triclinic MgMn<sub>2</sub>GaO<sub>6</sub> [P1] (at T = 300 K) was studied in r2SCAN+U, where its lattice thermal conductivity equals 11 W/(m K), its isotopically pure lattice thermal conductivity equals 11 W/(m K), its lattice thermal conductivity in 100 nm grains equals 6.6 W/(m K), its lattice thermal diffusivity equals 3.4 mm²/s, its isochoric heat capacity equals 3.15 MJ/(m³ K) and its heat capacity weighted anharmonic linewidth percent of frequency equals 1.5.